Simulation summary

Formula  Space group  Functional  Result
monoclinic Fe4 La1 Ni5 Y2  C2  MACE-MPA-0 (machine-learned potential)  cell volume V (24 atoms) 369.3 Å³; volume per atom 15.39 Å³
orthorhombic Bi1 Sb4 Sc5  Immm  r2SCAN+rVV10  unit-cell volume 509.4 Å³; number of formula units Z 2; volume per atom 25.47 Å³
trigonal As1 Ga2 P1  P3m1  GFN1-xTB (tight binding)  unit-cell volume 278.4 Å³; number of formula units Z 3
La3ScS6  P3m1  DFT-HSE06  conventional cell volume (10 atoms) 249.0 Å³
tetragonal Cu1 Ti1 Zr1  P4/nmm  vdW-DF2  unit cell volume 109.3 Å³; number of formula units Z 2
tetragonal Ge2 Hf2 S1 Se1  P4mm  DFT (LDA)  cell volume 103.3 Å³; number of formula units Z 1
cubic Ag1 Au1 Cu1 Zn1  F-43m  DFT-r2SCAN  unit cell volume 238.6 Å³; number of formula units Z 4
PbTaSe2  P-6m2  vdW-DF3-opt2  cell volume (4 atoms) 97.08 Å³; volume per atom 24.27 Å³
hexagonal Co1 Ru3  P6<sub>3</sub>/mmc  vdW-DF3-opt1  volume of the conventional unit cell (Z = 2) 100.8 Å³
monoclinic Ni3 Pt1 Si4  P2<sub>1</sub>/m  DFT-r2SCAN  conventional cell volume (16 atoms) 203.5 Å³; volume per atom 12.72 Å³
trigonal Se3 Te1 V1 W1  P3m1  HSE06+D3(BJ)  conventional cell volume 119.3 Å³; number of atoms in the cell 6
tetragonal Ba4 Ga4 Pt1  P4<sub>2</sub>/nmc  DFT-r2SCAN  conventional cell volume 585.9 Å³; number of atoms in the cell 18
triclinic Co1 I10 La6  P-1  r2SCAN+rVV10  unit-cell volume 697.3 Å³; number of atoms in the cell 17
orthorhombic iridium diboride  Pmmn  rMS-RPBEl  unit cell volume (6 atoms) 57.15 Å³; volume per atom 9.525 Å³
ZrCoBC  P4/nmm  DFT-PBEsol  volume of the conventional unit cell 82.79 Å³; number of formula units Z 2
monoclinic Ag2 Cd2 Cl3 I3  Cm  DFT-r2SCAN  unit cell volume 609.9 Å³; number of formula units Z 2; volume per atom 30.50 Å³